DFT results

formula  case  theory  remark  highest stable charge [e]  lowest stable charge [e]
4H-SiC  complex of silicon-site scandium and silicon-site germanium  DFT-HSE06  shallow levels aren't counted  0  -1